Compound; Space group; Theory; Cell volume V [Å³]; Number of atoms in the cell; Volume per atom [Å³]
Mn2Co3RuSn2; Fmmm; GGA-PBEsol; 430.7; 32; 13.46